Calculated properties

| formula | symmetry | system | functional | remark | work function [eV] |
|---|---|---|---|---|---|
| TiCrC2 (0001) surface | P6_3/mmc | half a plane of Cr termination above C | DFT-r2SCAN | - | 3.9 |
| cubic Laves phase LuAl2 (100) surface | - | Lu termination above 2 Al | DFT-r2SCAN | - | 3.1 |
| Hf2Si (112) surface | I4/mcm | - | DFT-r2SCAN | - | 3.5 |
| Y4Fe3B6 | C2/m | (110) surface, ending in Y over 2 B and Y | DFT-r2SCAN | - | 2.7 |
| Er4Mg7Ge6 (001) surface | C2/m | - | DFT-r2SCAN | - | 3.2 |
| ThPd2Si2 (114) surface | I4/mmm | - | DFT-r2SCAN | - | 3.7 |
| HfTi2SbN2 (0001) surface | P6_3/mmc | - | DFT-r2SCAN | - | 5.2 |
| Cr7MnSi16 (201) surface | P4/mmm | - | DFT-r2SCAN | - | 4.9 |
| VRe4B3 | I4/mcm | (001) surface | DFT-r2SCAN | - | 5.1 |
| NiNb3Se6 (10-11) surface | P6_322 | Se termination above Nb, Se, Se, Nb, Se, Se, Nb, Se and Ni | DFT-r2SCAN | - | 4.6 |
| Ca5Pt4Au (001) surface | P4/mmm | Ca termination above Pt, Ca, Pt, Ca, Pt, Ca and Pt | DFT-r2SCAN | - | 3.0 |
| Hf2IrCo2 | - | (100) film, about 10 Å thick (on the ordered crystal's own axes) | HSEsol | doubtful | 3.4 |